With r²SCAN+rVV10, we obtain for the (110) surface of Sn2GeO6 [P42/mnm] a surface semilocal ionization energy of 8.14 eV and a surface EA (semi-local DFT) of 6.26 eV.